[r²SCAN+rVV10 with HSE06 band edges] Rb2Pt3S4 (Fmmm), Sm on Pt's site, site 8e at 0.25 0.25 0, in the growth that favours it most: formation energy with Fermi level at valence band top (charge +1) = 1.09 eV, formation energy with Fermi level at valence band top (charge 0) = 2.64 eV
[hybrid DFT (HSE06)] VTa3Nb2C3 (P3m1) (remark: doubtful: it includes the strain energy of another functional's geometry): energy of formation = -0.69 eV/atom
[DFT (r2SCAN)] Ca2Nb3O8 (C2/m): energy above hull = 103 meV/atom, cohesive energy = 6.53 eV/atom, density = 4.67 g/cm³
[DFT (r2SCAN)] Sr2ZrTiO6 (C2/m), -0.8% biaxial strain in the (001) plane: lowest optical phonon at the zone centre (negative if imaginary) = 66.72 cm⁻¹, mean electronic relative permittivity = 4.837, long-wavelength refractive index (mean over directions) = 2.199
[r²SCAN shifted to the HSE06 gap] Ag3(AsF6)Br2 (C2/m): onset of direct absorption at 1 per μm = 4.13 eV, calculated onset above band gap = 1.17 eV, onset of direct absorption at 10 per μm = 4.89 eV, direct absorption at 589 nm = 0.00 per μm, efficiency of an ideal solar cell 0.5 μm thick by direct absorption = 0.7 %
[DFT-PBEsol] Ta3Mo (Fm-3m), neutral point defect Mo_{Ta} (next to 4 Mo and 4 Ta), 32-atom host supercell, Ta-rich regime: defect formation energy = 0.10 eV
[r²SCAN+rVV10 with HSE06 band edges] Fm-3m Ag(100) on Pnma LaYO3(100) (remark: this method failed a lab check: a barrier's change between two metals on one substrate): electron barrier = 2.99 eV, hole barrier = 3.36 eV
[DFT (r2SCAN)] Co2PtB (Cmcm): net moment = 0.75 μB/atom